We ran GGA-PBE on CsTlTe [F-43m] and found that its unit cell volume (48 atoms) is 3318 Å³ and its volume per atom is 69.12 Å³.
When C54 TiSi2 [Fddd] is calculated with r²SCAN, the unit cell volume is 335.2 Å³ and the number of atoms in the cell is 24.
We ran r²SCAN on Y₄MgCu₅ [P4/mmm, #123] and found that its unit cell volume (Z = 1) is 197.7 Å³.
We ran TM on Mg3BeTe4 [P-43m] and found that its unit cell volume is 240.6 Å³ and its number of formula units Z is 1.
When Cd₄ZnSeTe₄ [R3m, #160] is calculated with GGA-PBEsol, the unit cell volume (hexagonal axes) is 949.1 Å³ and the number of atoms in the cell is 30.
We ran MACE-MPA-0 (machine-learned potential) on IrAgCu2 [I-4m2] and found that its unit cell volume (Z = 2) is 112.7 Å³.
We ran r²SCAN on K2Pb2Ge2O7 [P-3] and found that its unit cell volume (13 atoms) is 229.9 Å³ and its volume per atom is 17.69 Å³.
We ran EAM (force field) on Al₄Ni [C2/m, #12] and found that its unit cell volume (Z = 2) is 151.9 Å³.
When LiSc₂AlSn₂ [Immm, #71] is calculated with r²SCAN, the unit cell volume is 253.1 Å³ and the number of atoms in the cell is 12.
When PdFePtNi9 [P4mm] is calculated with GGA-PBE, the unit cell volume is 141.7 Å³ and the number of formula units Z is 1.
When Sc₆Zn₅Si [Cmmm, #65] is calculated with N12, the unit cell volume (Z = 2) is 426.9 Å³.
When Cu₂InAlS₂Se₂ [P1, #1] is calculated with TM, the unit cell volume is 167.9 Å³ and the number of formula units Z is 1.
When MgTe [P42/mnm] is calculated with SCAN, the unit cell volume (8 atoms) is 279.7 Å³.
We ran r²SCAN on Ag₄SiGeTe₆ [Cm, #8] and found that its unit cell volume (24 atoms) is 743.2 Å³.
We ran r²SCAN on tetragonal tungsten bronze Ba₃Ta₅O₁₅ and found that its unit cell volume (Z = 2) is 635.7 Å³ and its volume per atom is 13.82 Å³.
We ran HSE on Al₄N₃As [R3̄m, #166] and found that its unit cell volume (hexagonal axes) is 257.6 Å³ and its number of formula units Z is 3.